Compound; Symmetry; Case; Method; Remark; Result; experimental value
CaMnTi(PO4)3; Cc; -; r2SCAN+U; -; "effective density of states in the valence band at room temperature 5.1e+19 per cm³; ΔE to next VB (same spin) 0.43 eV; energy separation between the spin-up and spin-down valence-band maxima 0.93 eV"; -
YF3(010) on top of ScNiSb(110); -; -; r2SCAN+rVV10 with HSE06 band edges; -; "VBM of YF3 relative to ScNiSb -7.28 eV; CBM of YF3 relative to ScNiSb 2.68 eV"; -
La2Pd6Al; P-3m1; -; DFT (r2SCAN); -; "shear modulus G 39.2 GPa; elastic modulus (E) 106 GPa; lateral contraction ratio ν 0.35; density 9.16 g/cm^3; K 115 GPa; Ranganathan–Ostoja-Starzewski anisotropy index 0.56"; -
BaMnSe2; P21/c; -; r2SCAN+rVV10; -; "E above hull 41 meV/atom; cohesive energy (E_coh) 4.42 eV/atom; density 5.03 g/cm^3"; -
SrGa4S7; Pmn2_1; -; DFT (r2SCAN); -; average electron effective mass 0.56 m_e; -
La2(SO4)3; R-3c; -; DFT (r2SCAN); -; "E above hull 42 meV/atom; cohesive energy (E_coh) 5.29 eV/atom; density 2.82 g/cm^3"; La2(SO4)3 (C2/c): density = 3.6 g/cm³ (288 K)
Ca4ZnO5; I4; sheared by +3.6% between the [001] and [110] axes; DFT-PBEsol; -; calculated min. direct gap 3.225 eV; -
Ag2MgSiSe3S; Cm; nitrogen substituting for selenium (NSe), Wyckoff 4b, (x, y, z) = (0.11, 0.23, 0.71); r2SCAN with HSE06 band edges; -; "unpaired electron count at charge 0 1; unpaired electron count at charge -1 0.00"; -
Sc2Sb; P4/nmm; -; DFT (r2SCAN); the magnetic order is undecided; "maximum on-site magnetic moment 0.32 Bohr magnetons; Js 0.07 T; absolute value of the spin polarization at EF 11 %; lowest energy among non-FM spin configurations, referenced to FM 2 meV per magnetic atom"; -
RbAlPH; P63mc; -3% biaxial strain in the (0001) plane; PET-OMAD-S (machine-learned potential); -; softest optical mode frequency at q = 0 (negative if unstable) 62.45 cm^-1; -
FrW3Cl9; P-3; -; r2SCAN+U+rVV10; -; mean atomic volume 25.5 Å³/atom; -
A-type La2O3; -; yttrium–germanium complex (YLa–GeLa); PBE0; -; binding energy of the complex for Ge_La^{1+} + Y_La^{0} -> (Ge_La-Y_La)^{1+} (isolated defects minus complex) 0.18 eV; -